First-principles data

With r²SCAN+rVV10, we obtain for Na3Y2PaSe6 (space group C2/m, monoclinic) a states at Fermi level with spin-orbit coupling of 0.48 per eV per atom.
With r²SCAN + spin-orbit coupling, we obtain for Mg2Ga2Se4S (space group P-3m1, trigonal) a valence spin splitting of 0.00 meV, a valence spin splitting coefficient α of 0.00 eV Å, a conduction spin splitting of 0.00 meV and a conduction spin splitting coefficient α of 0.00 eV Å.
Calculations on Rb2CsNbO4 (space group I-42m) with HSE06 (remark: doubtful) yield a hole mass (harmonic mean over directions) of 3.140 m_e.
With r²SCAN+U, we obtain for CaMg30VO32 (space group P4/mmm, tetragonal) (temp. 300 K) a cubic forces at classical thermal displacements percent of harmonic of 12 and a four phonon percent of heat carrying phonons scattering of 3.
With r²SCAN+U, we obtain for NiGeTeO6 (space group P-31c, trigonal) a bulk modulus of 160 GPa.
Calculations on a (010) slab of La2MoN4 (space group P2_1/c, monoclinic) (terminated by N over La and LaN2, from the bulk band edges) with r2SCAN yield a surface ionization energy of 3.57 eV.
With r²SCAN+U, we obtain for BaMn2(P2O7)2 (space group P-1, triclinic) a Neel temperature of 22 K, a mean field temperature of 32 K, a Curie Weiss temperature of 16 K, a magnon bandwidth of 7.2 meV, a fastest magnon speed of 1.3 km/s and a slowest magnon speed of 0.46 km/s.
With r2SCAN, we obtain for Zn3Mo2O9 (space group P2_1/m, monoclinic) a depth of the self-trapped electron's level of 1.78 eV and an electron self-trapping energy of 0.79 eV.
With r²SCAN with HSE06 band edges, we obtain for Si on the B site in Cs3B6H12Se4Br (space group P6_3mc, hexagonal) (6c site (0.44, 0.56, 0.67)) a zero phonon line (hole capture at charge -1) of 3.01 eV, a relaxation energy (hole capture at charge -1) of 1.32 eV, a mean phonon energy (hole capture at charge -1) of 53 meV, a classical barrier to nonradiative capture (hole capture at charge -1) of 0.54 eV, an emission peak if radiative (hole capture at charge -1) of 1.69 eV and an emission width at 300 K (hole capture at charge -1) of 0.71 eV.
Calculations on Gd3Ga5O12 garnet with PBEsol (remark: in its own antiferromagnetic order) yield a magnetic moment of 0.00 μB/atom.
With r²SCAN with HSE06 band edges, we obtain for a native O interstitial in Ag2VO2(AsO4) (space group P-1, triclinic) a zero phonon line (hole capture at charge -1) of 1.56 eV, a relaxation energy (hole capture at charge -1) of 0.91 eV, an emission peak if radiative (hole capture at charge -1) of 0.66 eV and an emission width at 300 K (hole capture at charge -1) of 0.52 eV.
With r²SCAN+rVV10, we obtain for LaAuTe2 (space group Pbcm) a vibrational free energy (50 K) of 15 meV/atom, a vibrational free energy (100 K) of 7 meV/atom, a vibrational free energy (200 K) of -26 meV/atom, a vibrational free energy (298 K) of -70 meV/atom, a vibrational free energy (600 K) of -251 meV/atom and a vibrational free energy (1000 K) of -551 meV/atom.
Calculations on MgGa2Te4 (space group I-4) with r2SCAN yield a lattice constant a of 6.216 Å, a lattice constant c of 11.84 Å, a density of 4.895 g/cm³ and a mean distance to the nearest neighbour of 2.663 Å.
Calculations on La5Al2Bi (space group I4/mcm) with r2SCAN yield a bulk modulus of 44 GPa.
With r2SCAN, we obtain for ScV3O9 (space group C2/c) an electron mass (along b) of 1.6 m_e, an electron mass (at 2° from c) of 1.7 m_e and an electron mass (at 2° from the normal to the bc plane) of 3.7 m_e.
Calculations on MnCo7 (space group Fm-3m, cubic) with r2SCAN yield a shear modulus of 68 GPa and a Young's modulus of 183 GPa.
With r²SCAN+rVV10, we obtain for K2MnCr2Te6 (space group C2/m) a states at the Fermi level per eV per atom of its element (Mn 3d) of 0.30, a states at the Fermi level per eV per atom of its element (Cr 3d) of 0.094, a states at the Fermi level per eV per atom of its element (Te 5s) of 0.008 and a states at the Fermi level per eV per atom of its element (Te 5p) of 0.27.
Calculations on Ba2ZrSbO6 (space group R3) with r2SCAN yield a calculated Kane energy of the transition across the least direct gap of 1.27 eV.
With r2SCAN, we obtain for PrFe4Sb12 (space group Im-3, cubic) (remark: metallic, and in good metals electrons carry most of the heat) a bulk over shear modulus of 1.26, a longitudinal sound speed of 4.47 km/s, a transverse sound speed of 2.78 km/s, a mean sound speed of 3.06 km/s, a Debye temperature of 322 K and a minimum lattice thermal conductivity of 0.69 W/(m K).
Calculations on Sc3ZrCu2 (space group P4/mmm, tetragonal) with r2SCAN yield a resistivity times mean free path along worst axis of 21.2 ×10⁻¹⁶ Ω m².
Calculations on Rb2Nb6VCl18 (space group R-3, rhombohedral) with r²SCAN+U yield a magnetisation of 0.056 T.
With r2SCAN, we obtain for Ta3AlB4 (space group Pmmm, orthorhombic) a shear modulus of 124 GPa, a Young's modulus of 321 GPa, a Poisson ratio of 0.29, a density of 11.7 g/cm³, a hydrostatic bulk modulus of 256 GPa and a universal anisotropy index of 0.70.
With LDA, we obtain for a (10-10) slab of Co2AlSi2 (space group P-3m1, trigonal) (film thickness 10.1 Å) (remark: doubtful: it includes the strain energy of another functional's geometry) a surface energy of 2.69 J/m2.
Calculations on OsSn (space group P213) with HSE06 yield a calculated band gap of 0.59 eV.